{"formula": "Zn₂Al₂S₅", "sg": "P2₁", "xc": "DD-r²SCANH with spin-orbit coupling", "DD-r²SCANH direct–fundamental gap difference Eg,dir − Eg [eV]": 0.00}